Calculated properties

Task: estimate the r2SCAN meta-GGA result for rhombohedral Mg<sub>4</sub>NiAg<sub>2</sub> in R-3m.
Answer: spectral width of the hyperbolic regime 0.00 eV and ⟨ε<sub>2</sub>^inter⟩ (800–2500 nm) 40

Task: estimate the r2SCAN meta-GGA result for orthorhombic BaPtZn<sub>2</sub> in Cmcm.
Answer: spectral width of the hyperbolic regime 0.00 eV and ⟨ε<sub>2</sub>^inter⟩ (800–2500 nm) 30

Task: estimate the r2SCAN meta-GGA result for monoclinic AlSn<sub>4</sub> in P2/c.
Answer: spectral width of the hyperbolic regime 0.00 eV and ⟨ε<sub>2</sub>^inter⟩ (800–2500 nm) 94

Q: What does r2SCAN meta-GGA give for orthorhombic Au<sub>3</sub>GeBi in Imma?
A: The spectral width of the hyperbolic regime is 0.00 eV and the ⟨ε<sub>2</sub>^inter⟩ (800–2500 nm) is 38.

Q: What does r2SCAN meta-GGA give for Sr2Ni2As2N in C2/m?
A: The spectral width of the hyperbolic regime is 0.00 eV and the ⟨ε<sub>2</sub>^inter⟩ (800–2500 nm) is 24.

Q: What does r2SCAN meta-GGA give for ScNiPd in C2/m?
A: The spectral width of the hyperbolic regime is 0.00 eV and the ⟨ε<sub>2</sub>^inter⟩ (800–2500 nm) is 32.

Q: What does r2SCAN meta-GGA give for hexagonal SrMg<sub>2</sub>Ag<sub>3</sub> in P6/mmm?
A: The spectral width of the hyperbolic regime is 0.00 eV and the ⟨ε<sub>2</sub>^inter⟩ (800–2500 nm) is 33.

Task: estimate the r2SCAN meta-GGA result for orthorhombic La<sub>3</sub>Ag<sub>3</sub>In<sub>8</sub> in Immm.
Answer: spectral width of the hyperbolic regime 0.00 eV and ⟨ε<sub>2</sub>^inter⟩ (800–2500 nm) 45

Q: What does r2SCAN meta-GGA give for tetragonal Zr<sub>8</sub>Pd<sub>3</sub>Cu in P4/mmm?
A: The spectral width of the hyperbolic regime is 0.00 eV and the ⟨ε<sub>2</sub>^inter⟩ (800–2500 nm) is 40.

Task: estimate the r2SCAN meta-GGA result for hexagonal Ta<sub>4</sub>AlC<sub>3</sub> in P6<sub>3</sub>/mmc.
Answer: spectral width of the hyperbolic regime 0.03 eV and ⟨ε<sub>2</sub>^inter⟩ (800–2500 nm) 42

Task: estimate the r2SCAN meta-GGA result for rhombohedral Hg in R-3m.
Answer: spectral width of the hyperbolic regime 0.00 eV and ⟨ε<sub>2</sub>^inter⟩ (800–2500 nm) 2.1

Q: What does r2SCAN meta-GGA give for monoclinic Au<sub>6</sub>ZnGa<sub>2</sub> in C2/m?
A: The spectral width of the hyperbolic regime is 0.00 eV and the ⟨ε<sub>2</sub>^inter⟩ (800–2500 nm) is 64.

Task: estimate the r2SCAN meta-GGA result for tetragonal BaMgAg<sub>2</sub>In in I-4m2.
Answer: spectral width of the hyperbolic regime 0.00 eV and ⟨ε<sub>2</sub>^inter⟩ (800–2500 nm) 39

Q: What does r2SCAN meta-GGA give for Pd5AuSn4 in Immm?
A: The spectral width of the hyperbolic regime is 0.00 eV and the ⟨ε<sub>2</sub>^inter⟩ (800–2500 nm) is 39.

Task: estimate the r²SCAN+rVV10 result for monoclinic La<sub>3</sub>Te<sub>2</sub>S<sub>2</sub> in C2/m.
Answer: spectral width of the hyperbolic regime 0.02 eV and ⟨ε<sub>2</sub>^inter⟩ (800–2500 nm) 3.3

Q: What does r²SCAN+rVV10 give for In3Te in P63/mmc?
A: The spectral width of the hyperbolic regime is 0.00 eV and the ⟨ε<sub>2</sub>^inter⟩ (800–2500 nm) is 45.

Q: What does r2SCAN meta-GGA give for monoclinic Cu<sub>7</sub>Zn<sub>3</sub> in C2/m?
A: The spectral width of the hyperbolic regime is 0.00 eV and the ⟨ε<sub>2</sub>^inter⟩ (800–2500 nm) is 7.6.

Q: What does r2SCAN meta-GGA give for orthorhombic IrCuZn<sub>2</sub> in Pmmn?
A: The spectral width of the hyperbolic regime is 0.00 eV and the ⟨ε<sub>2</sub>^inter⟩ (800–2500 nm) is 41.

Q: What does r2SCAN meta-GGA give for orthorhombic Ba<sub>2</sub>Au<sub>3</sub>Al<sub>5</sub> in Ibam?
A: The spectral width of the hyperbolic regime is 0.00 eV and the ⟨ε<sub>2</sub>^inter⟩ (800–2500 nm) is 35.

Q: What does r2SCAN meta-GGA give for monoclinic Ca<sub>3</sub>Au<sub>3</sub>Al<sub>8</sub> in C2/m?
A: The spectral width of the hyperbolic regime is 0.00 eV and the ⟨ε<sub>2</sub>^inter⟩ (800–2500 nm) is 36.

Task: estimate the r2SCAN meta-GGA result for monoclinic Cu<sub>4</sub>Al in P2<sub>1</sub>/m.
Answer: spectral width of the hyperbolic regime 0.00 eV and ⟨ε<sub>2</sub>^inter⟩ (800–2500 nm) 29

Q: What does r2SCAN meta-GGA give for rhombohedral Pt<sub>4</sub>AuZn<sub>10</sub> in R-3m?
A: The spectral width of the hyperbolic regime is 0.00 eV and the ⟨ε<sub>2</sub>^inter⟩ (800–2500 nm) is 34.

Task: estimate the r2SCAN meta-GGA result for tetragonal Ca<sub>2</sub>Ag<sub>5</sub>Ga<sub>2</sub> in P4/mmm.
Answer: spectral width of the hyperbolic regime 0.00 eV and ⟨ε<sub>2</sub>^inter⟩ (800–2500 nm) 34

Q: What does r2SCAN meta-GGA give for rhombohedral LaAu<sub>4</sub>Ga<sub>2</sub>Al in R-3m?
A: The spectral width of the hyperbolic regime is 0.00 eV and the ⟨ε<sub>2</sub>^inter⟩ (800–2500 nm) is 55.

Q: What does r2SCAN meta-GGA give for TmCuAl in P-62m?
A: The spectral width of the hyperbolic regime is 0.00 eV and the ⟨ε<sub>2</sub>^inter⟩ (800–2500 nm) is 32.

Task: estimate the r2SCAN meta-GGA result for Ba2Mg6Zn3 in P-62m.
Answer: spectral width of the hyperbolic regime 0.00 eV and ⟨ε<sub>2</sub>^inter⟩ (800–2500 nm) 43

Task: estimate the r2SCAN meta-GGA result for Sr2Pd12Si7 in P-6.
Answer: spectral width of the hyperbolic regime 0.00 eV and ⟨ε<sub>2</sub>^inter⟩ (800–2500 nm) 45

Task: estimate the r2SCAN meta-GGA result for Zr3Ni3Zn in Cmcm.
Answer: spectral width of the hyperbolic regime 0.00 eV and ⟨ε<sub>2</sub>^inter⟩ (800–2500 nm) 49

Q: What does r2SCAN meta-GGA give for Ni2AuTe3 in P-3m1, trigonal?
A: The spectral width of the hyperbolic regime is 0.00 eV and the ⟨ε<sub>2</sub>^inter⟩ (800–2500 nm) is 40.

Q: What does r2SCAN meta-GGA give for Mg6Pd5Sb in Immm?
A: The spectral width of the hyperbolic regime is 0.00 eV and the ⟨ε<sub>2</sub>^inter⟩ (800–2500 nm) is 43.

Q: What does r2SCAN meta-GGA give for tetragonal Ni<sub>2</sub>Cu in I4/mmm?
A: The spectral width of the hyperbolic regime is 0.00 eV and the ⟨ε<sub>2</sub>^inter⟩ (800–2500 nm) is 63.

Q: What does r2SCAN meta-GGA give for tetragonal SrRh<sub>4</sub>Sb<sub>2</sub> in P4<sub>2</sub>/mnm?
A: The spectral width of the hyperbolic regime is 0.00 eV and the ⟨ε<sub>2</sub>^inter⟩ (800–2500 nm) is 34.